DFT results

crystal, space group, functional, calculated least direct gap [eV]
CoGa2Br6Cl2, "C2/m, #12", HSE, 3.75